r2SCAN run on CdMg4SSe4 [Imm2] finished: frequency of the lowest Γ-point optical mode (negative values denote imaginary frequencies) = 43.46 cm^-1, mean κ_lat (T = 300 K) = 7.163 W/(m·K), κl,avg (300 K, no isotope scattering) = 7.505 W/(m·K)
r2SCAN run on Mg2Cd3S4Se [Imm2] finished: frequency of the lowest Γ-point optical mode (negative values denote imaginary frequencies) = 41.18 cm^-1, ⟨ε∞⟩ = 4.833, direction-averaged n(0) = 2.199
MACE-MPA-0 (machine-learned potential) run on MoPtO4 [I41md], on the lattice of MnPtO4 finished: frequency of the lowest Γ-point optical mode (negative values denote imaginary frequencies) = -94.93 cm^-1
LDA run on 1T-VSe2, +1.6% biaxial strain in the (0001) plane, other dimensions held finished: frequency of the lowest Γ-point optical mode (negative values denote imaginary frequencies) = 150.4 cm^-1
SevenNet-0 (machine-learned potential) run on PtNi4 [I4/m] finished: frequency of the lowest Γ-point optical mode (negative values denote imaginary frequencies) = 129.3 cm^-1
r2SCAN+D3(BJ) run on uzonite (As4S5), at 1 GPa finished: frequency of the lowest Γ-point optical mode (negative values denote imaginary frequencies) = 36.37 cm^-1
BEEF-vdW run on TiNiCuAl [F-43m], at 8 GPa finished: frequency of the lowest Γ-point optical mode (negative values denote imaginary frequencies) = 155.5 cm^-1
SevenNet-0 (machine-learned potential) run on VMo6Cr [Cmmm] finished: frequency of the lowest Γ-point optical mode (negative values denote imaginary frequencies) = 71.96 cm^-1